Computed values

NaTlZnS2 [C2/m, No. 12] | DFT (PBEsol) | lowest optical phonon at the zone centre (negative if imaginary): 30.96 cm⁻¹ | mean electronic relative permittivity: 6.299 | long-wavelength refractive index (mean over directions): 2.510
YPdP [F-43m] | PET-OMAD-S+D3(BJ) (machine-learned potential) | lowest optical phonon at the zone centre (negative if imaginary): 191.2 cm⁻¹ | mean lattice thermal conductivity at 300 K: 6.246 W/(m K) | mean lattice thermal conductivity at 300 K with a single isotope of each element: 6.282 W/(m K)
BiSbOS2 [P4/nmm, No. 129], -1.5% biaxial strain in the (001) plane | rVV10 | lowest optical phonon at the zone centre (negative if imaginary): -122.6 cm⁻¹
Ag2ZnSiSSe3 [Cm, No. 8] | PET-OMAD-S (machine-learned potential) | lowest optical phonon at the zone centre (negative if imaginary): 40.65 cm⁻¹
Pd3Bi [Pmmn, No. 59] | DFT (PBEsol) | lowest optical phonon at the zone centre (negative if imaginary): 64.71 cm⁻¹
AuCdAlTe3 [Cm, No. 8] | DFT (r2SCAN) | lowest optical phonon at the zone centre (negative if imaginary): 21.48 cm⁻¹
Na2SnZrS4 [P2/m, No. 10], on the lattice of Na2SnZrSe4 | PET-OMAD-S (machine-learned potential) | lowest optical phonon at the zone centre (negative if imaginary): 34.20 cm⁻¹
beta-NiAl, +4.5% shear strain between [110] and [001] | CHGNet 0.3.0 (machine-learned potential) | lowest optical phonon at the zone centre (negative if imaginary): 163.1 cm⁻¹
Zn4As2IBr [I-4, No. 82] | DFT (r2SCAN) | lowest optical phonon at the zone centre (negative if imaginary): 30.91 cm⁻¹ | mean electronic relative permittivity: 6.654 | long-wavelength refractive index (mean over directions): 2.580
Sr3RuO6 [C2/m, No. 12] | MACE-MPA-0 (machine-learned potential) | lowest optical phonon at the zone centre (negative if imaginary): 62.93 cm⁻¹
HfTiCu [I4mm, No. 107] | DFT (r2SCAN) | lowest optical phonon at the zone centre (negative if imaginary): 138.9 cm⁻¹
KNa2BiO4 [I-42m, No. 121] | PET-OMAD-S (machine-learned potential) | lowest optical phonon at the zone centre (negative if imaginary): 101.3 cm⁻¹